Simulation summary

AgPd2AuF8 (P-1) by r2SCAN+rVV10 => energy above hull 106 meV/atom, cohesive energy 3.17 eV/atom, density 6.71 g/cm³, formation energy with spin-orbit coupling -1.262 eV/atom
K2PbPuCl8 (Pmmm) by r2SCAN+rVV10 => energy above hull 56 meV/atom, cohesive energy 3.60 eV/atom, density 4.02 g/cm³, formation energy with spin-orbit coupling -1.988 eV/atom
NaLi2AsS4 (I-42m) by r2SCAN => energy above hull 0.0 meV/atom, cohesive energy 3.32 eV/atom, density 2.37 g/cm³
potassium 5-azidotetrazolate (P21/c) by r2SCAN => energy above hull 384 meV/atom, cohesive energy 4.46 eV/atom, density 1.87 g/cm³
KTcF8 (P4/nmm) by r2SCAN => energy above hull 0.0 meV/atom, cohesive energy 3.63 eV/atom, density 3.65 g/cm³
Rb2LiUS4 (P2/m) by r2SCAN+rVV10 => energy above hull 31 meV/atom, cohesive energy 4.27 eV/atom, density 4.36 g/cm³, formation energy with spin-orbit coupling -1.579 eV/atom
C7H4BrN (P21/c) by r2SCAN+rVV10 => energy above hull 387 meV/atom, cohesive energy 5.24 eV/atom, density 1.93 g/cm³
PbRhPuO6 (P-31c) by r2SCAN+U => energy above hull 211 meV/atom, density 8.18 g/cm³